DFT results

Ni2Pd2CuAg (P-1); DFT-r2SCAN (remark: another spin order may be lower); net magnetic moment 1.80 μB/formula unit
Rb3B2V3O12 (No. 157); DFT-r2SCAN; net magnetic moment 0.00 μB per formula unit
Ti2InAl (No. 59); DFT-r2SCAN; net magnetic moment per formula unit 0.00 μB
Sr2Ca3V3O13 (No. 147); r²SCAN+U; magnetic moment per formula unit 0.00 μB
Fe5SnN6 (No. 12); DFT-PBEsol (remark: another spin order may be lower); magnetic moment 12.23 μB/formula unit
Li2MgZnAs2 (I-42d); DFT-r2SCAN; total spin moment per formula unit 0.00 μB
TlSb2 (No. 74); DFT-r2SCAN; magnetic moment 0.00 μB/formula unit
MgLa3Ce3Sn (No. 115); rMS-RPBEl (remark: another spin order may be lower); magnetic moment 4.23 μB/formula unit
CsCdNbS4 (No. 82); DFT-r2SCAN; net moment 0.00 μB/formula unit
LiLuO2 (P3m1); DFT-r2SCAN; total magnetic moment 0.00 μB/formula unit
cubic cesium germanium tribromide; r²SCAN+rVV10; net moment 0.00 μB per formula unit
BiAuOI2 (No. 67); r²SCAN+rVV10; net magnetic moment 0.00 μB per formula unit
Ba2Ag2Te3 (No. 12); r²SCAN+rVV10; magnetic moment per formula unit 0.00 μB
RbU2O6 (No. 129); DFT-r2SCAN (remark: the magnetic order is undecided); magnetic moment per formula unit 0.00 μB
CaPdGe3 (I4mm); DFT-r2SCAN; net moment 0.00 μB per formula unit
LiCu23Ta8Se32 (No. 111); r²SCANh; net moment 0.00 μB/formula unit
beryllium sulphate (No. 20); DFT-PBE; magnetic moment per formula unit 0.00 μB
TiTaO4 (No. 109); r²SCAN+U; total magnetic moment 0.00 μB per formula unit
Mg12HfV4O18 (No. 10); r²SCAN+U; total spin moment 0.00 μB/formula unit
LiMg2Sn (Fm-3m); DFT-r2SCAN; net moment 0.00 μB per formula unit
buckhornite (Pb2BiAuTe2S3); r²SCAN+rVV10; net moment 0.00 μB/formula unit
MnTeO3 (Pnma); r²SCAN+U+rVV10; magnetic moment per formula unit 0.00 μB
Zn2MnSnO6 (No. 146); r²SCAN+U+rVV10; magnetic moment 3.0 μB per formula unit
Ba4Hg (No. 71); r²SCAN+rVV10; net magnetic moment 0.00 μB per formula unit
U3Pd2PtIn3 (No. 174); optB88-vdW (remark: another spin order may be lower); total spin moment 6.87 μB per formula unit
YNi9In2 (No. 127); DFT-PBE (remark: other calculations of this phase find no net moment); total spin moment 1.43 μB/formula unit
anti-bixbyite beryllium nitride; DFT-r2SCAN; total spin moment 0.00 μB/formula unit
Y2Co3RuP4 (No. 21); DFT-r2SCAN (remark: another spin order may be lower); net moment per formula unit 2.10 μB
Y4BiO4Br (Cmme); DFT-r2SCAN; total magnetic moment 0.00 μB/formula unit
cubic double perovskite BYNO; DFT-HSE06; total spin moment 0.00 μB/formula unit
LaCuSb2O5 (No. 7); r²SCAN+rVV10; magnetic moment 0.00 μB per formula unit
LiRaBr3 (I4/mcm); r²SCAN+rVV10; net magnetic moment 0.00 μB/formula unit